At the HSE level, a (001)-oriented orthorhombic PbO2 surface in Pnma (5.6 Å slab) (remark: doubtful: it includes the strain energy of another functional's geometry) shows a surface formation energy of 1.2 J/m^2.
At the r²SCAN level, the (001) surface of SrPt2Ge2 in P21/c shows a surface formation energy of 0.9 J/m^2.
According to r²SCAN, a (10-12)-oriented hexagonal CaCuAs surface in P6_3/mmc (terminated by CuAs over 2 Ca) has a surface formation energy of 0.9 J/m^2.
At the r²SCAN level, a (10-11)-oriented trigonal La14Ti12O45 surface in P312 shows a surface formation energy of 1.1 J/m^2.
At the r²SCAN+rVV10 level, a (211)-oriented tetragonal HgZnSn2Sb4 surface in I-4 shows a surface formation energy of 0.6 J/m^2.
According to r²SCAN, a (10-10)-oriented trigonal V2C surface in P-3m1 (terminated by V over C) has a surface formation energy of 3.5 J/m^2.
At the r²SCAN level, the (111) surface of TaRu3 in Pm-3m (ending in TaRu3 over TaRu3) shows a surface formation energy of 2.5 J/m^2.
At the r²SCAN level, a (110)-oriented cubic Ta3Ru surface in Fm-3m (4.5 Å slab) shows a surface formation energy of 2.6 J/m^2.
According to vdW-DF-cx, the (110) surface of TiNb in P4/mmm (9.7 Å film) (remark: doubtful: it includes the strain energy of another functional's geometry) has a surface formation energy of 2.3 J/m^2.
At the r²SCAN level, a (010)-oriented triclinic Hf7IrO16 surface in P1 (remark: may be polar) shows a surface formation energy of 1.4 J/m^2.
According to r²SCAN, a (112)-oriented orthorhombic RhPO4 surface in Cmcm has a surface formation energy of 1.3 J/m^2.
According to r²SCAN, a (111)-oriented orthorhombic GdFeNi2Cu2 surface in Cmmm has a surface formation energy of 1.9 J/m^2.
According to r²SCAN, a (010)-oriented orthorhombic YZr3Ir2 surface in Pmc2_1 (terminated by Y over ZrIr) has a surface formation energy of 1.4 J/m^2.
At the r²SCAN level, a (100)-oriented orthorhombic LaYO3 surface in Pnma shows a surface formation energy of 1.1 J/m^2.
According to r²SCAN, a (010)-oriented orthorhombic YPb2 surface in Cmcm has a surface formation energy of 0.7 J/m^2.
At the GGA-PBEsol level, a (100)-oriented tetragonal Ti2ZnIn surface in P4/mmm shows a surface formation energy of 1.7 J/m^2.
According to HSE, a (11-20)-oriented trigonal Al2B2P3As surface in P3m1 (3.5 Å slab) has a surface formation energy of 0.4 J/m^2.
At the r²SCAN+rVV10 level, a (111)-oriented orthorhombic Sc2GaP surface in Cmcm shows a surface formation energy of 1.2 J/m^2.
According to GAM, the (010) surface of ZrGe in Cmcm (20.1 Å film) (remark: doubtful: it includes the strain energy of another functional's geometry) has a surface formation energy of 1.8 J/m^2.
At the r²SCAN level, a (111)-oriented antiperovskite Mn3SnN surface in Pm-3m (terminated by a half-occupied layer of N over Mn3Sn) shows a surface formation energy of 1.1 J/m^2.
At the r²SCAN level, the (10-12) surface of CaSn3O4 in P-62c (remark: perhaps lowered by a distortion) shows a surface formation energy of 0.4 J/m^2.
According to r²SCAN, the (110) surface of Ce2Rh2O7 in Fd-3m has a surface formation energy of 1.6 J/m^2.
At the r²SCAN level, the (310) surface of RhBe in Pm-3m shows a surface formation energy of 2.5 J/m^2.
At the r²SCAN level, a (001)-oriented monoclinic Na2CO3 surface (terminated by a half-occupied layer of Na over O) shows a surface formation energy of 0.4 J/m^2.